tetragonal Y₂ScGaO [P4/mmm, no. 123]; DFT (r2SCAN); conventional cell volume: 96.35 Å³; number of formula units Z: 1
monoclinic Y₂Sc₃N₅ [C2/m, no. 12]; MACE-MPA-0 (machine-learned potential); cell volume: 257.8 Å³; number of atoms in the cell: 20
monoclinic BaSi₂S₅ [C2, no. 5]; r2SCAN+rVV10; unit cell volume (Z = 2): 378.1 Å³
trigonal Sc₃GaAl₂N₆ [P3̄m1, no. 164]; PET-OMAD-S (machine-learned potential); unit cell volume: 119.0 Å³; number of atoms in the cell: 12; volume per atom: 9.918 Å³
rhombohedral Ta₆Al₇ [R3̄m, no. 166]; SevenNet-l3i5 (machine-learned potential); volume of the conventional unit cell (hexagonal axes, Z = 3): 642.0 Å³
orthorhombic HfTaNbAl₉ [Fmm2, no. 42]; DFT (r2SCAN); volume of the unit cell: 773.5 Å³; number of formula units Z: 4
HfTiRh2As2 [P-4m2]; PET-OMAD-S (machine-learned potential); cell volume V: 104.1 Å³; number of atoms in the cell: 6
trigonal ordered Ba₀.₇₅Ca₀.₂₅Se [P3̄m1, no. 164]; DFT (r2SCAN); volume of the unit cell (16 atoms): 548.3 Å³; volume per atom: 34.27 Å³
L12 Cu₃Al [Pm3̄m, no. 221]; MACE-MPA-0 (machine-learned potential); unit cell volume: 49.90 Å³; number of atoms in the cell: 4
skutterudite LaRu₄Sb₁₂; r2SCAN0; cell volume V (34 atoms): 790.2 Å³; volume per atom: 23.24 Å³
C15 TaV₂; DFT (r2SCAN); unit-cell volume (Z = 8): 357.7 Å³
Ag2PdO2 [Immm]; DFT-PBE; unit cell volume (Z = 2): 142.2 Å³; volume per atom: 14.22 Å³